compound, space group, functional, density-of-states mass of conduction electrons [m₀], CB effective density of states at room temperature [per cm³], CB1–CB2 separation [eV], hole effective mass mh* [m₀], hole density-of-states effective mass [m₀], effective DOS Nv (T = 300 K) [per cm³]
orthorhombic Hg2S3Zn, #36, r2SCAN, 0.087, 6.4e+17, 1.30, 0.89, 1.2, 3.1e+19